## CaLiAs [I4/mmm]
WC results
cell volume V: 257.9 Å³
number of atoms in the cell: 12
volume per atom: 21.49 Å³

## Sc₃MoN₄ [P2/c]
r2SCAN meta-GGA results
unit cell volume (16 atoms): 174.4 Å³

## ordered InSe₀.₅S₀.₅ [Pmn2₁]
HSE06+D3 results
cell volume (16 atoms): 457.0 Å³
volume per atom: 28.57 Å³

## Hf₄AuGaN₂ [P6̄m2]
DFT (PBEsol) results
volume of the conventional unit cell (8 atoms): 122.7 Å³

## AcSn2Br7 [P21/m]
r2SCAN+rVV10 results
cell volume: 661.0 Å³
number of atoms in the cell: 20
volume per atom: 33.05 Å³

## K₂TeSe₃ [P3̄]
r2SCAN+rVV10 results
unit cell volume: 402.7 Å³
number of formula units Z: 2

## body-centered cubic Nb
DFT (PBEsol) results
unit-cell volume (2 atoms): 35.00 Å³

## ZrTiVMn3 [P-3m1]
r2SCAN meta-GGA results
cell volume V: 183.1 Å³
number of formula units Z: 2

## YScSe₂ [P4/mmm]
MS-B86bl results
volume of the conventional unit cell (4 atoms): 90.22 Å³
volume per atom: 22.55 Å³

## ZrTi₂C₃ [P3̄m1]
PET-OMAD-S (machine-learned potential) results
unit-cell volume: 65.12 Å³
number of formula units Z: 1

## PbSrTiSnO₆ [P4/mmm]
SevenNet-0 (machine-learned potential) results
unit cell volume: 263.8 Å³
number of formula units Z: 2

## ordered AlSe₀.₇₅S₀.₂₅ [P3m1]
PBE+D3 results
conventional cell volume (8 atoms): 194.8 Å³
volume per atom: 24.35 Å³